Simulation summary

Cs3Pr2PmS6 [C2/m] was studied in HSE06 (remark: 4f levels left out), where its calculated least direct gap equals 3.25 eV.